Simulation summary

AgCuTi₂ in P4/mmm | PET-OMAD-S (machine-learned potential) | lowest optical phonon at the zone centre (negative if imaginary) 93.79 cm⁻¹
MoW₂TaC₄ in Pmm2 | SevenNet-0 (machine-learned potential) | lowest optical phonon at the zone centre (negative if imaginary) 71.61 cm⁻¹
Ru₃Nb₂Ti in P4/mmm | MACE-MPA-0 (machine-learned potential) | lowest optical phonon at the zone centre (negative if imaginary) 58.08 cm⁻¹
C15 Mo₂Zr | PET-OMat-S (machine-learned potential) | lowest optical phonon at the zone centre (negative if imaginary) 164.8 cm⁻¹
MoWBSi in P3m1 | r²SCAN | lowest optical phonon at the zone centre (negative if imaginary) 172.0 cm⁻¹
rock-salt ScSb in Fm3̄m, (110) in-plane biaxial strain of +1% | GGA-PBE | lowest optical phonon at the zone centre (negative if imaginary) 191.4 cm⁻¹
Ga₃InAs₂Sb₂ in Pm | SevenNet-0 (machine-learned potential) | lowest optical phonon at the zone centre (negative if imaginary) 42.53 cm⁻¹
PdK₂C₂ in P3̄m1, +1% [0001] uniaxial strain | GGA-PBEsol | lowest optical phonon at the zone centre (negative if imaginary) 53.10 cm⁻¹ | lattice thermal conductivity across the c axis at 300 K 1.995 W/(m K)
FeMn2CGa in P4/mmm | PET-OMat-S (machine-learned potential) | lowest optical phonon at the zone centre (negative if imaginary) 153.0 cm⁻¹
half-Heusler AlLiSi, 7.5 GPa | GGA-PBEsol | lowest optical phonon at the zone centre (negative if imaginary) 390.2 cm⁻¹
InCu2Sb in P-6m2 | GGA-PBEsol | lowest optical phonon at the zone centre (negative if imaginary) 111.7 cm⁻¹ | resistivity from phonons at 300 K (in the basal plane) 6.240 μΩ cm | resistivity from phonons at 300 K (along c) 9.845 μΩ cm | electron-phonon coupling constant λ 0.297 | electrons' mean free path at 300 K 16.68 nm
CuRuMo₂ in P4mm | PET-OMat-S (machine-learned potential) | lowest optical phonon at the zone centre (negative if imaginary) 71.03 cm⁻¹
Mg₂CaAs₂ in P3̄m1, (0001) in-plane biaxial strain of +1.5% | GGA-PBEsol | lowest optical phonon at the zone centre (negative if imaginary) 108.2 cm⁻¹ | mean lattice thermal conductivity at 300 K 5.295 W/(m K) | lattice thermal conductivity across the c axis at 300 K 5.576 W/(m K) | lattice thermal conductivity along the c axis at 300 K 4.734 W/(m K) | mean lattice thermal conductivity at 300 K with a single isotope of each element 5.357 W/(m K)
GaBPSb in P3m1 | PET-OMAD-S (machine-learned potential) | lowest optical phonon at the zone centre (negative if imaginary) 75.78 cm⁻¹
KInSe2 in I4/mcm | DFT-LDA | lowest optical phonon at the zone centre (negative if imaginary) 63.15 cm⁻¹
Nb₄CN₂ in I4/mmm | PET-MAD-S 1.6 (machine-learned potential) | lowest optical phonon at the zone centre (negative if imaginary) 68.09 cm⁻¹
cubic ZrN, (001) in-plane biaxial strain of -1.5% | PET-OMat-S (machine-learned potential) | lowest optical phonon at the zone centre (negative if imaginary) 447.1 cm⁻¹
Ti₂WZrGe₄ in I4̄m2 | GGA-PBEsol | lowest optical phonon at the zone centre (negative if imaginary) 35.58 cm⁻¹
Be₂K₂AsP in P6̄m2 | GGA-PBE (remark: doubtful) | lowest optical phonon at the zone centre (negative if imaginary) -83.83 cm⁻¹
rutile TiO2 in P42/mnm, -0.5% biaxial strain in the (001) plane | r²SCAN | lowest optical phonon at the zone centre (negative if imaginary) 82.04 cm⁻¹ | mean electronic relative permittivity 7.017 | long-wavelength refractive index (mean over directions) 2.649 [measured: unstrained TiO2 (rutile, P42/mnm): electronic permittivity 7.37 (weighted mean over directions), refractive index 2.616 (at 589 nm, lower of two principal indices)]
rock-salt BaSe in Fm3̄m, -1% [110] uniaxial strain | GGA-PBEsol | lowest optical phonon at the zone centre (negative if imaginary) 106.5 cm⁻¹ | mean lattice thermal conductivity at 300 K 8.412 W/(m K) | mean lattice thermal conductivity at 300 K with a single isotope of each element 8.637 W/(m K)
ordered AlP₀.₅As₀.₅ in R3̄m | PET-OMat-S (machine-learned potential) | lowest optical phonon at the zone centre (negative if imaginary) 100.7 cm⁻¹
hexagonal WSi₂ in P6₄22 | GGA-PBEsol | lowest optical phonon at the zone centre (negative if imaginary) 154.5 cm⁻¹
TaSiC₂ in R3̄m | PET-MAD-S 1.6 (machine-learned potential) | lowest optical phonon at the zone centre (negative if imaginary) 142.2 cm⁻¹